Co2SbO6 (P-31m, no. 162) by r²SCAN+U -> net magnetic moment per f.u. 0.00 Bohr magnetons
orthorhombic CDA by r²SCAN+rVV10 -> net moment 0.00 μB/formula unit
alpha-ferrous orthosilicate by PBE+U -> magnetic moment 0.00 μB/formula unit
BaZnO2 (barium zinc oxide) (Cmcm, no. 63) by r²SCAN+rVV10 -> net magnetic moment 0.00 μB per formula unit
Ta3CuC2 (P63/mmc) by r2SCAN meta-GGA -> magnetic moment 0.00 μB per formula unit
orthorhombic GeS (Pnma) by r2SCAN meta-GGA -> net magnetic moment 0.00 μB per formula unit
In2RbCsO3 (P213, no. 198) by r2SCAN meta-GGA -> magnetic moment 0.00 μB/formula unit
Ga3Rh4Fe (P4/mmm, no. 123) by r2SCAN meta-GGA -> magnetic moment 0.00 μB/formula unit
CdGe2I2Br4 (P-3m1) by r²SCAN+D4 -> net moment 0.00 μB/formula unit
MnRb2F5 (P4/mmm, no. 123) by r2SCAN meta-GGA -> net moment per formula unit 0.00 μB
In6Cu (P4/mmm, no. 123) by r2SCAN meta-GGA -> total spin moment 0.00 μB/formula unit
Sn4GaMg2Cu9Te16 (P2, no. 3) by r²SCAN+rVV10 -> total magnetic moment per formula unit 0.00 μB
BaLiTeF (P4/nmm, no. 129) by r²SCAN+rVV10 -> total magnetic moment 0.00 μB/formula unit
Zr4HgBi2N3 (P-3m1, no. 164) by r2SCAN meta-GGA -> net magnetic moment per f.u. 0.00 Bohr magnetons
SrCu2(TeO3)2Cl2 (P21) by r2SCAN meta-GGA -> total magnetic moment 0.00 μB per formula unit
HfSr2O4 (Pbca, no. 61) by HSE06 hybrid DFT -> net moment 0.00 μB/formula unit